Simulation summary

[DFT (r2SCAN)] Rh6Mg5Y [No. 65]: ⟨q_Bader⟩(Y) = 1.55 e, ⟨q_Bader⟩(Mg) = 1.58 e, ⟨q_Bader⟩(Rh) = -1.57 e
[DFT (r2SCAN)] Ga3ZnSc2 [No. 156]: ⟨q_Bader⟩(Sc) = 1.44 e, ⟨q_Bader⟩(Zn) = -0.56 e, ⟨q_Bader⟩(Ga) = -0.77 e
[DFT (r2SCAN)] MgVGe [P4/nmm]: ⟨q_Bader⟩(Mg) = 1.58 e, ⟨q_Bader⟩(V) = 0.56 e, ⟨q_Bader⟩(Ge) = -2.14 e
[r2SCAN+U] VAlLiF6 [No. 163]: ⟨q_Bader⟩(Li) = 0.94 e, ⟨q_Bader⟩(Al) = 2.63 e, ⟨q_Bader⟩(V) = 1.61 e, ⟨q_Bader⟩(F) = -0.86 e
[DFT (r2SCAN)] Mg2Ag5Ga4 [Immm]: ⟨q_Bader⟩(Mg) = 1.53 e, ⟨q_Bader⟩(Ag) = -0.41 e, ⟨q_Bader⟩(Ga) = -0.25 e
[r2SCAN+rVV10] C13H13N5O6 [P-1]: ⟨q_Bader⟩(C) = 0.32 e, ⟨q_Bader⟩(H) = 0.20 e, ⟨q_Bader⟩(O) = -0.67 e, ⟨q_Bader⟩(N) = -0.56 e
[DFT (r2SCAN)] SrAg2Zn3 [P6/mmm]: ⟨q_Bader⟩(Sr) = 1.37 e, ⟨q_Bader⟩(Ag) = -0.53 e, ⟨q_Bader⟩(Zn) = -0.10 e
[r2SCAN+rVV10] C15H18N2O2S [No. 2]: ⟨q_Bader⟩(C) = 0.23 e, ⟨q_Bader⟩(H) = 0.09 e, ⟨q_Bader⟩(O) = -1.20 e, ⟨q_Bader⟩(N) = -1.30 e, ⟨q_Bader⟩(S) = -0.06 e
[DFT (r2SCAN)] RuV2Ti2 [No. 139]: ⟨q_Bader⟩(Ti) = 1.14 e, ⟨q_Bader⟩(V) = -0.27 e, ⟨q_Bader⟩(Ru) = -1.74 e
[DFT (r2SCAN)] Heusler SnZrCo2 [No. 225]: ⟨q_Bader⟩(Co) = -0.64 e, ⟨q_Bader⟩(Zr) = 1.45 e, ⟨q_Bader⟩(Sn) = -0.17 e
[DFT (r2SCAN)] Au2Ta4CN [No. 164]: ⟨q_Bader⟩(Ta) = 1.57 e, ⟨q_Bader⟩(Au) = -1.13 e, ⟨q_Bader⟩(C) = -2.08 e, ⟨q_Bader⟩(N) = -1.92 e
[DFT (r2SCAN)] AlCuNa2As2 [No. 72]: ⟨q_Bader⟩(Na) = 0.83 e, ⟨q_Bader⟩(Cu) = 0.10 e, ⟨q_Bader⟩(Al) = 2.02 e, ⟨q_Bader⟩(As) = -1.89 e